{"compound": "intermetallic CoMn3", "space_group": "No. 129", "method": "PET-OMat-S (machine-learned potential)", "volume of the conventional unit cell [Å³]": 85.36, "number of atoms in the cell": 8}
{"compound": "GeIr2Si3", "space_group": "No. 6", "method": "PET-OMat-S (machine-learned potential)", "volume of the conventional unit cell [Å³]": 96.84, "number of formula units Z": 1, "volume per atom [Å³]": 16.14}
{"compound": "chromite (FeCr2O4)", "method": "optB88-vdW", "volume of the conventional unit cell [Å³]": 583.5, "number of atoms in the cell": 56}
{"compound": "Li4Eu3TmSn4", "space_group": "P63mc", "method": "PBE+U", "volume of the conventional unit cell [Å³]": 631.0, "number of formula units Z": 2, "volume per atom [Å³]": 26.29}
{"compound": "LaFeO3 (lanthanum ferrite)", "space_group": "No. 167", "method": "DFT (PBEsol)", "volume of the conventional unit cell (hexagonal axes) [Å³]": 334.5, "number of formula units Z": 6}
{"compound": "indium niobium fluoride (InNbF6)", "space_group": "No. 225", "method": "AM05", "volume of the conventional unit cell (32 atoms) [Å³]": 817.7}
{"compound": "EuCd2PSb", "space_group": "P3m1", "method": "DFT (PBEsol)", "volume of the conventional unit cell (Z = 1) [Å³]": 125.7, "volume per atom [Å³]": 25.15}
{"compound": "ZrTaCN", "space_group": "P3m1", "method": "DFT (PBE)", "volume of the conventional unit cell [Å³]": 46.79, "number of atoms in the cell": 4}
{"compound": "nickel gallium antimonide (Ni2GaSb)", "space_group": "No. 63", "method": "r2SCAN meta-GGA", "volume of the conventional unit cell (16 atoms) [Å³]": 247.2}
{"compound": "B2 cesium bromide", "method": "PET-OMAD-S (machine-learned potential)", "volume of the conventional unit cell (2 atoms) [Å³]": 76.11}
{"compound": "TiO2 (titanium dioxide)", "space_group": "No. 10", "method": "r2SCAN meta-GGA", "volume of the conventional unit cell (Z = 25) [Å³]": 813.8, "volume per atom [Å³]": 10.85}
{"compound": "Ag2ZnSnS4", "space_group": "Aem2", "method": "WC", "volume of the conventional unit cell [Å³]": 729.9, "number of formula units Z": 4}
{"compound": "NiCu4Sn", "space_group": "F-43m", "method": "DFT (PBEsol)", "volume of the conventional unit cell [Å³]": 309.9, "number of formula units Z": 4}
{"compound": "lithium tungstate-IV", "method": "HSE06 hybrid DFT", "volume of the conventional unit cell (Z = 4) [Å³]": 283.1, "volume per atom [Å³]": 10.11}
{"compound": "Al2AsGaP2", "space_group": "No. 119", "method": "PET-OMAD-S (machine-learned potential)", "volume of the conventional unit cell (Z = 2) [Å³]": 253.6}
{"compound": "intermetallic La2Al3Sn", "space_group": "No. 25", "method": "HSE06 hybrid DFT", "volume of the conventional unit cell (Z = 1) [Å³]": 155.9}